When TiN (Fm-3m) is measured, the formation enthalpy is -338 kJ/mol, or -1.75 eV/atom (rock-salt (B1), 293 K). At the PET-MAD (a learned potential that was trained on r2SCAN), at its own relaxed structure and not DFT's level, rock-salt TiN (Fm-3m) shows a formation enthalpy of -1.96 eV per atom.
At the r²SCAN level, RbPbCuF6 (Imma, No. 74) shows a formation enthalpy of -2.31 eV per atom.
According to r2SCAN+rVV10, Pb2Zr3Se8 (C2/m, No. 12) has a formation enthalpy of -1.23 eV per atom.
Measurements on Fe2TiO5 (pseudobrookite, Cmcm) find a formation enthalpy of -2.2717 eV/atom (298 K). At the r2SCAN+U level, Fe2TiO5 (C2/c) shows a formation enthalpy of -2.27 eV per atom.
At the LAK level, Pt5Li4 (I4/mmm) (remark: doubtful: it includes the strain energy of another functional's geometry) shows a formation enthalpy of -0.48 eV per atom.
At the HSE06 level, BaRhAs2 (R-3m, No. 166) shows a formation enthalpy of -0.91 eV per atom.
According to r²SCAN, Zr2CuAs (P21/m, No. 11) has a formation enthalpy of -0.81 eV per atom.
According to r2SCAN+rVV10, Ba2BeSb2 (Ibam, No. 72) has a formation enthalpy of -0.96 eV per atom.
At the r²SCAN level, Cr2Fe3Ge2 (R3m, No. 160) shows a formation enthalpy of 0.04 eV per atom.
According to r²SCAN, EuGa2(SeO3)4 (P2/m, No. 10) has a formation enthalpy of -1.46 eV per atom.
According to r²SCAN, Ce5Hf2O12 (C2/m, No. 12) has a formation enthalpy of -3.75 eV per atom.
At the r²SCAN level, Ba2Rh2Ga3 (C2/m, No. 12) shows a formation enthalpy of -0.61 eV per atom.